r2SCAN predicts that AlPRu₂ [Cmcm, no. 63] has an interband imaginary permittivity ε″ at 3 eV of 13 and an interband imaginary permittivity ε″ at 5 eV of 8.2. r2SCAN gives Cr₄NbSn [F4̄3m, no. 216] an interband imaginary permittivity ε″ at 0.5 eV of 16, an interband imaginary permittivity ε″ at 0.75 eV of 24, an interband imaginary permittivity ε″ at 1 eV of 44, an interband imaginary permittivity ε″ at 1.25 eV of 57, an interband imaginary permittivity ε″ at 1.5 eV of 55 and an interband imaginary permittivity ε″ at 2 eV of 33. r2SCAN+rVV10 gives a small hole polaron in F₂O₃Te₂ [P1̄, no. 2] an E_trap of 0.60 eV, a level position above the VBM of 1.75 eV, a lattice distortion energy of 1.15 eV and a hopping barrier of 0.29 eV. PET-OMAD-S (machine-learned potential) gives LaPt₂Sn [R3̄m, no. 166] a frequency of the lowest Γ-point optical mode (negative values denote imaginary frequencies) of 56.05 1/cm. r2SCAN gives AlOsRu₂ScSi₃ [P1̄, no. 2] a volumetric mass density of 7.77 g/cc, a formation energy with respect to competing phases of 105 meV/atom and a cohesive energy of the solid of 5.98 eV per atom. r2SCAN+rVV10 gives amorphous Bi58Nb35Ti7 oxide (remark: a learned potential made the glass) a κ_min (Cahill-Pohl, 300 K) of 0.60 W/m·K, a high-temperature amorphous limit of thermal conductivity (Cahill–Pohl) of 0.62 W/m·K, a longitudinal sound velocity vl of 3.33 km/s and a shear wave velocity of 1.79 km/s. r2SCAN predicts that CrTiW₆ [P4/mmm, no. 123] (remark: metallic, and in good metals electrons carry most of the heat) has a B/G of 2.27, a longitudinal elastic wave velocity (vl) of 5.25 km/s, a transverse elastic wave velocity vt of 2.77 km/s, an average sound velocity of 3.09 km/s, a Debye temperature θD of 371 K and a κ_min of 0.97 W/m·K. r2SCAN predicts that the (100) face of CO₅Ti₄ [C2/m, no. 12] has a work function Φ of 3.35 eV. r2SCAN predicts that KO₄PSr [Pnma, no. 62] has an electron density-of-states effective mass of 0.48 m0, an effective DOS Nc (T = 300 K) of 8.3e+18 cm⁻³, an energy difference between the first and second conduction bands of 1.13 eV, a valence-band hole effective mass of 4.1 m0, an effective hole mass for density of states calculations of 4.7 m0 and a valence-band effective DOS at 300 K of 2.6e+20 cm⁻³. r2SCAN+rVV10 predicts that chalcopyrite CdSb₂Sn (remark: without LO-TO splitting) has a highest Γ-point phonon frequency of 183 1/cm. r2SCAN gives I₄InK₃ [I4/mmm, no. 139] (ε_[100] = +2%, uniaxial) a strain energy per atom of 1.583 meV/atom and an applied uniaxial stress (σ > 0 for tension) of 0.548 GPa. HSE06 gives Ga₂Se₆Zn₃ [Cm, no. 8] an enthalpy of formation of -0.79 eV per atom. PBEsol gives Ag2In2SeS3 [C2] an enthalpy of formation of -0.42 eV per atom. LDA+SOC gives In₃K₂ [I4/mmm, no. 139] a calculated band gap of 0.17 eV. HSE06 predicts that W4C2SiGe [P-6m2] has a calculated band gap of 0.00 eV. r2SCAN+rVV10 predicts that CdTe has a cohesive energy (Ec) of 2.43 eV per atom. Experimentally, it has a cohesive energy of 2.2 eV per atom. r2SCAN, averaged at 300 K, over all directions predicts that O₈Si₃Sn [P3₂21, no. 154] has an average effective mass of holes of 10.10 m0. r2SCAN shifted to the HSE06 gap + spin-orbit coupling predicts that Fr₂S₄U [I4/mmm, no. 139] has a long-wavelength index of refraction of 2.65, a high-frequency relative permittivity of 7.04, a real refractive index (589 nm) of 2.64, a long-wavelength birefringence of 0.345, an optical birefringence at 589 nm of 0.325 and an absorption threshold for vertical transitions at α = 1 μm⁻¹ of 1.02 eV. HSE06 fit to orders, Monte Carlo predicts that BaFe₂O₃ [I4₁/amd, no. 141] (transition: Néel) has a Néel temperature from HSE06 energy mapping of 151 K. r2SCAN gives ScY₃Zn₂ [P4/mmm, no. 123] a real part of the dielectric function at 633 nm of 2.8 and an imaginary dielectric function ε2(633 nm) of 15. r2SCAN+rVV10 predicts that CuTe (001) [Pmmn] grown on NdCuS₂ (011) [P2₁/c] has a closest atomic contact across the interface of 3.19 Å and an interfacial dipole energy of -0.17 eV. r2SCAN gives CePt₂Zn [P6₃/mmc, no. 194] an occupation n_3d per Zn atom of 10 and a zinc 3d band centre (filled states only, Fermi level at zero) of -7.31 eV. r2SCAN gives a neutral V vacancy in VFe5 [P4/mmm] (V-rich) (remark: ends as Fe on V's site beside a vacancy of Fe) an unrelaxed defect formation energy of 3.25 eV and a total magnetic moment change ΔM of 2 μ_B. r2SCAN predicts that Ca3Pd9AuB2 [P-3m1] has a mean Ca Bader volume of 13.7 Å3, a mean Pd Bader volume of 20.6 Å3, a mean Au Bader volume of 25.2 Å3 and a mean B Bader volume of 6.2 Å3. r2SCAN predicts that CuAl2Si2O7F2 [Pnma] (at 600 K) has a percentage ratio of third-order to harmonic forces under classical thermal sampling of 18, a % of heat-carrying phonon scattering from 4ph processes of 8 and a coherence contribution to lattice thermal conductivity in percent of 19. r2SCAN+rVV10 gives Ag₂CdSiTe₄ [I4̄2m, no. 121] (at T = 300 K) a lattice component of thermal conductivity (κl) of 0.76 W/m·K, an isotope-pure lattice thermal conductivity (LTC) of 0.77 W/m·K, a lattice thermal conductivity at a crystallite size of 100 nm of 0.58 W/m·K, a thermal diffusivity of the lattice of 0.60 mm²/s, a ρc_v of 1.28 MJ/(m³ K) and a specific-heat-weighted anharmonic phonon linewidth in percent of frequency of 5.4. r2SCAN+rVV10 predicts that the (001) face of BeGeSb₂ [I4̄2d, no. 122] (top layer half a layer of Sb, then BeGe, from the bulk band edges) has a VBM depth below vacuum of 4.53 eV. r2SCAN shifted to the HSE06 gap gives Ag₂AlF₆Pd [P1̄, no. 2] a calculated onset–gap separation (E_onset − E_gap) of 0.29 eV, an absorption threshold for vertical transitions at α = 10 μm⁻¹ of 3.30 eV, a 589 nm absorption coefficient due to k-conserving transitions of 0.00 per μm and an ideal solar cell efficiency for a 0.5 μm thick absorber with direct absorption only of 6.7 %. PBEsol gives S₅Sr₆ [C2/m, no. 12] a frequency of the lowest Γ-point optical mode (negative values denote imaginary frequencies) of 85.77 1/cm. HSE06 + spin-orbit coupling predicts that the InₓGa₁₋ₓAs (x = 0.75)/In₀.₂₅Al₀.₂₅Ga₀.₅As heterojunction on InP(001) has an electron barrier from In₀.₇₅Ga₀.₂₅As into In₀.₂₅Al₀.₂₅Ga₀.₅As of 0.476 eV, a hole barrier from In₀.₇₅Ga₀.₂₅As into In₀.₂₅Al₀.₂₅Ga₀.₅As of 0.120 eV, a calculated energy gap of In₀.₇₅Ga₀.₂₅As of 0.448 eV and a calculated energy gap of In₀.₂₅Al₀.₂₅Ga₀.₅As of 1.04 eV. r2SCAN gives the (010) face of Mn₂Ni [Pnma, no. 62] a work function Φ of 4.44 eV. B1WC gives β-Al₂O₅Ti [Cmcm, no. 63] (ε_[010] = +1.2%, uniaxial) a calculated smallest direct gap of 4.813 eV.